Computed values

GaTi₂Zr₂C₃ in No. 194 was studied in r2SCAN meta-GGA, where its conventional cell volume equals 216.8 Å³ and its number of formula units Z equals 2. Zr₂Hf₂O in No. 123 was studied in SevenNet-0 (machine-learned potential), where its cell volume V (5 atoms) equals 91.60 Å³ and its volume per atom equals 18.32 Å³. Sr2VOF6 in Cc was studied in PBE+U, where its unit cell volume equals 561.2 Å³ and its number of formula units Z equals 4. Within HSE06 hybrid DFT, VW in No. 221 is found to have a volume of the conventional unit cell (Z = 1) of 28.54 Å³ and a volume per atom of 14.27 Å³. NiCoS₃ in No. 148 was studied in optB88-vdW, where its conventional cell volume (hexagonal axes) equals 439.5 Å³ and its number of formula units Z equals 6. Within HSE06 hybrid DFT, Rb2Hf3O6(O2) in P21/m is found to have a volume of the conventional unit cell of 405.9 Å³ and a number of atoms in the cell of 26. Within PET-OMAD-S (machine-learned potential), Cu₂LiAu in No. 123 is found to have a cell volume V (4 atoms) of 51.23 Å³. NbPSe in Immm was studied in GGA-PBEsol, where its cell volume V (Z = 4) equals 204.3 Å³ and its volume per atom equals 17.02 Å³. Within r2SCAN+rVV10, TaO₂I in No. 63 is found to have a volume of the unit cell (16 atoms) of 332.5 Å³. Sn₄Pd₂Mn in No. 166 was studied in r2SCAN meta-GGA, where its volume of the unit cell (hexagonal axes) equals 454.0 Å³ and its number of formula units Z equals 3. Within TM, Co₄NiNb in No. 216 (remark: doubtful) is found to have a volume of the unit cell of 280.7 Å³ and a number of formula units Z of 4. Within PBE0, HgBeS₂ in No. 160 is found to have a unit cell volume (hexagonal axes, Z = 3) of 235.0 Å³. ScTaS₂ in No. 187 was studied in GGA-PBEsol, where its cell volume (4 atoms) equals 77.26 Å³. Within r2SCAN meta-GGA, half-Heusler SnCoTa in No. 216 is found to have a conventional cell volume (12 atoms) of 207.4 Å³. Mo2AlRh in P4/mmm was studied in GGA-PBEsol, where its conventional cell volume (4 atoms) equals 58.07 Å³. Within r2SCAN+D3, YAB (YAl₃B₄O₁₂) in No. 155 is found to have a unit cell volume (hexagonal axes) of 535.8 Å³ and a number of formula units Z of 3.